DFT results

WSnTe₄ in Imma by PBEsol => unit cell volume (Z = 4) 738.8 Å³
Li₂S in Pn-3m by PBEsol => unit cell volume (Z = 2) 140.4 Å³